Computed values

compound & symmetry & functional & remark & result \\
\hline
Au$_2$CuGe$_4$ & R-3m & r²SCAN & - & cell volume (hexagonal axes) 391.9 Å³; number of atoms in the cell 21; volume per atom 18.66 Å³ \\
Co$_4$HfGa$_3$ & Im-3m & PBEsol & - & cell volume (16 atoms) 197.9 Å³; volume per atom 12.37 Å³ \\
argyrodite (Ag$_8$GeS$_6$) & - & BEEF-vdW & it relaxed far from the starting structure & cell volume (Z = 4) 1297 Å³ \\
PbLaAgS$_2$Se & Cmcm & PBEsol & - & cell volume (Z = 4) 598.6 Å³ \\
TiNiSi & P-62m & MACE-MPA-0 (machine-learned potential) & - & cell volume 118.7 Å³; number of atoms in the cell 9 \\
Mg$_3$PtAu$_2$ & P4/mmm & r²SCAN & - & cell volume 100.8 Å³; number of atoms in the cell 6; volume per atom 16.80 Å³ \\
TiTaMo4 & Amm2 & EAM (force field) & - & cell volume 194.6 Å³; number of formula units Z 2 \\
GdCoSi & P4/nmm & SOGGA & - & cell volume 101.5 Å³; number of atoms in the cell 6 \\